Computed values

Compound	Space group	Method	Result
Cu1 F6 V1	P-1	r²SCAN	unit cell volume 96.96 Å³; number of atoms in the cell 8
C2 Si1 Ta1	P3m1	r²SCAN	cell volume V (4 atoms) 49.27 Å³
Ba1 H2 Ni3 O10 V2	R-3m	r2SCAN+U	volume of the unit cell (hexagonal axes, Z = 3) 625.9 Å³
As1 H2 O4 Tl1	Fdd2	r²SCAN	cell volume 909.4 Å³; number of atoms in the cell 64
Br2 Hg1	Cmc21	r2SCAN+D4	unit cell volume (Z = 4) 393.7 Å³
PdGeS3	Pmma	HSE06+D3	unit cell volume (10 atoms) 204.2 Å³
Ba3 C2 Sn2 Zr3	P-4m2	RPBE	unit cell volume (Z = 1) 269.6 Å³
As1 P6 Sb1	R3	LDA	cell volume V (hexagonal axes) 482.6 Å³; number of formula units Z 3
Mg5 S3 Se1 Te1	Imm2	PBEsol	cell volume (20 atoms) 502.5 Å³; volume per atom 25.12 Å³
Ni1 Si2	Fm-3m	r²SCAN	volume of the conventional unit cell (Z = 4) 156.1 Å³
K3 Li1 O2	Ibam	HSE06	cell volume 437.8 Å³; number of formula units Z 4; volume per atom 18.24 Å³
Ba2 Ga1 O6 Ru1	Fm-3m	r²SCAN	unit cell volume 508.8 Å³; number of atoms in the cell 40
B1 Ga1 Mn2	Pmn21	PBEsol	volume of the unit cell 88.15 Å³; number of atoms in the cell 8
Ca2Ir3Si	R-3m	PET-MAD-S 1.6 (machine-learned potential)	unit cell volume (hexagonal axes, 18 atoms) 309.6 Å³; volume per atom 17.20 Å³
Pt2 S1 Se3	C2/m	GFN1-xTB (tight binding)	cell volume V 448.8 Å³; number of formula units Z 4
In1 Mn1 Sn1	P4/nmm	PET-OMat-S (machine-learned potential)	unit cell volume 127.7 Å³; number of atoms in the cell 6
HfTi3Mo4N4	I4mm	HSE06	unit cell volume 288.0 Å³; number of atoms in the cell 24
Ta3 Ti2	R-3m	r2SCAN+rVV10	volume of the unit cell (hexagonal axes) 264.6 Å³; number of atoms in the cell 15
H2 N2 Ti1 Zr1	P4mm	PBEsol	volume of the unit cell 62.04 Å³; number of atoms in the cell 6
F2 Nb1 O8 Ti2 V1	Cm	PET-OMAD-S (machine-learned potential)	cell volume 420.3 Å³; number of formula units Z 2
Co1 I4 Na2	I-42m	r²SCAN	unit cell volume (Z = 2) 629.6 Å³
Al1 Ru5 Ti4	P4/mmm	SevenNet-0 (machine-learned potential)	cell volume V (10 atoms) 144.6 Å³
T′-Nd2CuO4	I4/mmm	RPBE	volume of the unit cell 201.6 Å³; number of formula units Z 2; volume per atom 14.40 Å³
Rb2 Sn1 Te4 Zn2	C2/m	HISS	unit-cell volume 620.6 Å³; number of formula units Z 2
BaCa3O4	Pm-3m	rigid-ion Morse (force field)	conventional cell volume 124.4 Å³; number of formula units Z 1
Ca1 O6 Ru2 Sr1	Pmc21	r²SCAN	volume of the unit cell 235.2 Å³; number of formula units Z 2; volume per atom 11.76 Å³
La1 Ni3 Si1	P4mm	PBEsol	cell volume (5 atoms) 76.58 Å³; volume per atom 15.31 Å³
C1 Cd1 F1 K1 O3	P-6m2	revPBE+D3(BJ)	unit-cell volume 101.8 Å³; number of formula units Z 1; volume per atom 14.54 Å³
Ba1 Ir1 O4 Sr1	Cmcm	PBEsol	unit cell volume (Z = 4) 402.3 Å³
Ag1 Al2 Br1 S3	Cm	PET-OMAD-S (machine-learned potential)	unit cell volume (Z = 2) 323.2 Å³; volume per atom 23.08 Å³
Ag1 Br1 Cl3 Cs2 Li1	Pmm2	PBEsol	volume of the unit cell (8 atoms) 241.7 Å³; volume per atom 30.21 Å³
O6 Pb2 Te1 Zn1	R3m	r²SCAN	cell volume V (hexagonal axes, Z = 3) 391.2 Å³; volume per atom 13.04 Å³